First-principles data

According to DFT-HSE06, Fr6Ga8Sn (Cm) (close dopant pair) (remark: doubtful: it includes the strain energy of another functional's geometry) has an interaction energy of the pair (negative for attraction) of 0.278 eV.